Computed values

Calculations on NbSn2Te3SSe2 (Cm) with rVV10 yield a volume of the conventional unit cell (18 atoms) of 533.0 Å³. Calculations on CaMgV2O7 (C2) with r²SCAN+D3(BJ)-ATM yield a volume of the conventional unit cell (22 atoms) of 287.3 Å³. Calculations on LaFeSi (P4/nmm) with r²SCAN yield a volume of the conventional unit cell of 124.0 Å³ and a number of atoms in the cell of 6. With r²SCAN, we obtain for LaZnPS (R-3m) a volume of the conventional unit cell (hexagonal axes) of 560.3 Å³ and a number of formula units Z of 6. Calculations on Cu3Be2B6O14 (P-43m) with r²SCAN+U yield a volume of the conventional unit cell (50 atoms) of 393.5 Å³. Calculations on KLiSO4 (P63) with GGA-PBE yield a volume of the conventional unit cell (14 atoms) of 207.8 Å³. Calculations on MoRu2IrAl2 (I4mm) with HSE12s yield a volume of the conventional unit cell (Z = 4) of 322.2 Å³. Calculations on osmium tetraphosphide (OsP4) (C2221) with r²SCAN yield a volume of the conventional unit cell of 312.7 Å³ and a number of formula units Z of 4. Calculations on GdPdSn (P-62m) with HSE yield a volume of the conventional unit cell of 198.9 Å³ and a number of formula units Z of 3. Calculations on GeSiO4 (C2221) with r²SCAN yield a volume of the conventional unit cell (48 atoms) of 735.2 Å³. With r²SCAN+rVV10, we obtain for AsSe2 (P21) a volume of the conventional unit cell of 615.1 Å³, a number of formula units Z of 8 and a volume per atom of 25.63 Å³. With SevenNet-0 (machine-learned potential), we obtain for MgZn2O3 (Pmm2) a volume of the conventional unit cell of 148.6 Å³ and a number of atoms in the cell of 12.